Calculated properties

With HISS, we obtain for Ga4SnGe3Se4 (space group Cm) (remark: doubtful: the gap is so narrow that the bands may be inverted) a mean electron mass of 0.07 electron masses.